Calculated properties

1. GaLaRh2Si [P4/nmm, tetragonal]: r²SCAN dNN(Rh–Si) 2.43 Å, dNN(Rh–Ga) 2.57 Å, dNN(La–Rh) 3.15 Å
2. BiFO [Pnma, orthorhombic], at 300 K: r2SCAN+rVV10 cubic anharmonic force as a percentage of the harmonic force at classical thermal displacements 16, percentage contribution of four-phonon processes to the scattering of heat-carrying phonons 23, percentage of lattice thermal conductivity from wave-like tunnelling 18
3. F5OSn2 [C2/m, monoclinic]: r²SCAN formation enthalpy -2.49 eV atom⁻¹
4. O4SiZn2 phase IV: DD-RSH-CAM with spin-orbit coupling theoretical bandgap 6.72 eV; vs lab value: O4SiZn2 (willemite, R-3): band gap = 5.4 eV
5. AgGaSe3Zn [Cm, monoclinic]: HSE06 with spin-orbit coupling where it matters, at 300 K electron density-of-states effective mass (HSE06) 0.13 mₑ
6. ordered Hf2Ga0.5Al0.5 [P4/mcc, tetragonal]: r²SCAN 5d-projected local density of states at the Fermi level per eV per hafnium atom 0.99, 4s-projected local density of states at the Fermi level per eV per gallium atom 0.022, 4p-projected local density of states at the Fermi level per eV per gallium atom 0.34, 3p-projected local density of states at the Fermi level per eV per aluminum atom 0.43
7. K2S11Sn2Y4 [P4/ncc, tetragonal]: r2SCAN+rVV10 V/N 27.2 Å³/atom
8. CuCdGaS3 [Cm]: r²SCAN mean atoms-in-molecules (AIM) basin volume for Cu 14.1 Å3, mean atoms-in-molecules (AIM) basin volume for Cd 19.8 Å3, mean atoms-in-molecules (AIM) basin volume for Ga 12.9 Å3, mean atoms-in-molecules (AIM) basin volume for S 25.7 Å3
9. Cs4LiInSn3 [P-1]: HSE06 theoretical bandgap 1.08 eV
10. W2B(211) deposited on CuAlTe2(110): r2SCAN+rVV10 minimum atom–atom distance between film and substrate 2.08 Å, interface dipole barrier 0.507 eV
11. NbAuZn4 [P6/mmm]: r²SCAN bulk resistivity times mean free path along the axis where the product is largest 20.3 ×10⁻¹⁶ Ω m²
12. Cl11CsSn5 [C2/m, monoclinic]: r2SCAN+rVV10 cesium 5p occupation number per atom 6.0, band center ε_5p − E_VBM of occupied Cs states -7.61 eV, tin 5s occupation number per atom 1.9, band center ε_5s − E_VBM of occupied Sn states -4.68 eV, tin 5p occupation number per atom 1.4, chlorine 3p occupation number per atom 5.5